HSE06+SOC run on As (space group Cmce), holes finished: largest ratio of power factor to scattering time at 300 K = 12 ×10¹⁰ W/(m K² s), largest ratio of power factor to scattering time at 600 K = 33 ×10¹⁰ W/(m K² s), largest ratio of power factor to scattering time at 900 K = 56 ×10¹⁰ W/(m K² s)
r2SCAN meta-GGA run on Mg7PtGe2 (magnesium platinum germanide) (space group P3m1) finished: L* (CIELAB colour) = 76, CIELAB a* = -4, CIELAB b* = -6, C* = 7
HSE06 hybrid DFT run on SrMnSi2O6 (space group C2/c) finished: largest magnitude of the magnetisation integrated over one Mn-centred atomic sphere = 4.27 μ_B
r2SCAN meta-GGA run on NiPTe (space group Pmn2_1) finished: P 3p partial density of states at the Fermi level per eV per P atom = 0.38, Ni 3d partial density of states at the Fermi level per eV per Ni atom = 0.70, Te 5s partial density of states at the Fermi level per eV per Te atom = 0.060, Te 5p partial density of states at the Fermi level per eV per Te atom = 0.35
HSE06 hybrid DFT run on amorphous Hf2Si2O5N2, F on N's site (remark: this method missed its lab check in oxides; a learned potential made the glass; only 2 of 6 sites gave a value) finished: standard deviation of the vertical +1 → 0 trap level above the valence band edge, taken over sites = 0.10 eV
r2SCAN meta-GGA run on Ca6In2ON (space group Fm-3m) finished: spin polarization ratio at the Fermi level = 8 %
r²SCAN+rVV10 run on CsRh4Ga2Ge2 (space group I4/mmm) finished: magnetization M = 0.0 μ_B/atom
r²SCAN+rVV10 run on ordered GeTe0.75Se0.25 (space group R3m) finished: E_f = -0.1 eV/atom
r2SCAN meta-GGA run on Co5RhIr4 intermetallic (space group P-1) finished: shortest Co–Ir distance = 2.57 Å, shortest Co–Rh distance = 2.58 Å
HSE06 hybrid DFT run on AgAuGa2Se4 (silver gold gallium selenide) (space group I-4), +2.25% [100] uniaxial strain, lateral dimensions fixed finished: theoretical Eg = 0.8 eV
r2SCAN meta-GGA run on Na3Th(PO4)(P2O7) (space group P-1) finished: average Bader charge of Na = 0.90 e, average Bader charge of Th = 2.95 e, average Bader charge of P = 3.87 e, average Bader charge of O = -1.57 e
r²SCAN+U run on CaMnTeO6 (space group P312) finished: electron occupation of the 2p subshell per oxygen atom = 5.0, barycentre of the filled part of the O 2p band referenced to the valence band edge Ev = -2.17 eV
r²SCAN+rVV10 run on Sr5Sn2Bi2 (space group Cmce) finished: E_f = -0.9 eV/atom
r²SCAN with HSE06 band edges run on ferroelectric orthorhombic zirconium(IV) oxide, Ti incorporated on the Zr sublattice (Ti_{Zr}) finished: N_unpaired (q = +2) = 0.00, N_unpaired (q = 0) = 0.00, N_unpaired (q = -1) = 1, N_unpaired (q = -2) = 2
r²SCAN+rVV10 run on C15H15MnN4O5 (space group P-1) finished: average Bader charge of Mn = 1.28 e, average Bader charge of C = 0.48 e, average Bader charge of O = -1.22 e, average Bader charge of N = -0.84 e, average Bader charge of H = 0.07 e
PET-MAD-S 1.6 (machine-learned potential) run on ordered PbSe0.5S0.5 (space group P4/mmm), m/n superlattice, m = 3, n = 3 finished: bulk modulus K = 52 GPa
r2SCAN meta-GGA run on Mg3RhAu2In3 (space group P-62m) finished: ħω_p (intraband, unscreened) = 5.14 eV, minimum Drude plasma frequency over polarization directions = 4.30 eV, lowest plasmon energy = 11.44 eV, Q_LSP (−ε′/ε″) at 633 nm = 0.85, solar absorptivity of the opaque material = 32 %, visible light transmittance of a 10 nm film = 29 %
r²SCAN with HSE06's shift run on amorphous Zr92Ba8 oxide (remark: a learned potential made the glass) finished: theoretical Tauc gap = 5.095 eV, optical constant n at 633 nm = 2.142
r2SCAN meta-GGA run on CaYGa intermetallic (space group Pnma) (remark: metallic, and in good metals electrons carry most of the heat) finished: ratio of bulk to shear moduli (K/G) = 1.67, longitudinal wave velocity = 3.78 km/s, transverse acoustic velocity = 2.18 km/s, mean sound speed = 2.42 km/s, characteristic Debye temperature Θ = 240 K, minimum lattice thermal conductivity = 0.50 W m-1 K-1
r2SCAN meta-GGA run on Pd6SnTeS (space group I4mm) finished: imaginary part of the interband dielectric function at 0.5 eV = 61, imaginary part of the interband dielectric function at 0.75 eV = 41, imaginary part of the interband dielectric function at 1 eV = 51, imaginary part of the interband dielectric function at 1.25 eV = 33, imaginary part of the interband dielectric function at 1.5 eV = 30, imaginary part of the interband dielectric function at 2 eV = 19
r2SCAN meta-GGA run on Ho2Be2SiO7 (space group P-421m), at 300 K finished: single-grain lattice thermal conductivity κl (a axis, 100 nm grain) = 4.2 W m-1 K-1, κL ∥ b (within one 100 nm grain) = 4.2 W m-1 K-1, c-axis lattice thermal conductivity of a single 100 nm grain = 3.5 W m-1 K-1
HSE06 hybrid DFT run on ZrTi2GeO8 (space group Pmmm) finished: theoretical Eg = 2.9 eV
r2SCAN meta-GGA run on La2NiGe2 (lanthanum nickel germanide) (space group C2/m) finished: net magnetization = 0.045 T, spin polarization ratio at the Fermi level = 38 %
r²SCAN+U run on MgTi11O20 (magnesium titanium oxide) (space group Cm) finished: theoretical Eg = 0.7 eV
r²SCAN+rVV10 run on BaZrBi2 intermetallic (space group R-3m) finished: modulus of the zirconium nuclear quadrupole coupling e²Qq/h = 9.76 MHz, max. NQR freq. (Zr) = 2.93 MHz, EFG Vzz (Bi) = -6.84 ×10²¹ V/m², electric field gradient asymmetry η at the bismuth nucleus = 0.00, modulus of the bismuth nuclear quadrupole coupling e²Qq/h = 69.8 MHz, max. NQR freq. (Bi) = 11.6 MHz
r²SCAN+rVV10 run on CuBe2GaTe4 (copper beryllium gallium telluride) (space group I-42m), at a temperature of 600 K finished: phonon thermal conductivity (κph) = 9.3 W m-1 K-1, lattice thermal conductivity κl in the absence of isotopic disorder = 9.5 W m-1 K-1, κph with boundary scattering for 100 nm grains = 5.0 W m-1 K-1, phonon thermal diffusivity = 5.7 mm²/s, volumetric specific heat at constant volume = 1.64 MJ/(m³ K), heat-capacity-weighted relative anharmonic linewidth (% of phonon frequency) = 2.0
r²SCAN+U run on hexagonal caesium manganese fluoride finished: atomic volume = 17 Å³ per atom
r2SCAN meta-GGA run on FeNb3S6 (iron niobium sulfide) (space group P6_322) finished: imaginary part of the interband dielectric function at 3 eV = 12, imaginary part of the interband dielectric function at 5 eV = 11
DFT (PBEsol) run on BaBiO2I (space group I4mm) finished: single-crystal elastic constant C13 = 22.13 GPa, single-crystal elastic constant C33 = 45.81 GPa, single-crystal elastic constant C44 = 15.37 GPa, Poisson's ratio νH in the Hill approximation = 0.267, polycrystalline longitudinal elastic wave velocity vl = 3.168 km/s, transverse wave speed cT in a polycrystalline solid = 1.786 km/s
DD-r²SCANH with spin-orbit coupling run on YIn3S6 (yttrium indium sulfide) (space group P2_1/m) finished: theoretical Eg = 2.4 eV
r2SCAN meta-GGA run on OsY on amorphous HfO2 (remark: a learned potential made the glass; this method failed a lab check: effective work function on HfO₂) finished: gate electrode EWF = 3.402 eV
r2SCAN meta-GGA run on Tl3Ca2SbO6 (space group C2/m) finished: EFG Vzz (Ca) = 3.86 ×10²¹ V/m², electric field gradient asymmetry η at the calcium nucleus = 0.50, modulus of the calcium nuclear quadrupole coupling e²Qq/h = 3.81 MHz, max. NQR freq. (Ca) = 0.795 MHz, EFG Vzz (Sb) = 7.12 ×10²¹ V/m², electric field gradient asymmetry η at the antimony nucleus = 0.42